At the r²SCAN+rVV10+SOC level, ordered Si$_{0.125}$Ge$_{0.875}$ (I-42m, No. 121) shows a cell volume V (16 atoms) of 355.5 Å³. At the r2SCAN level, antifluorite Mg2Ge (Fm-3m) shows a volume of the conventional unit cell of 257.8 Å³, a number of formula units Z of 4 and a volume per atom of 21.48 Å³.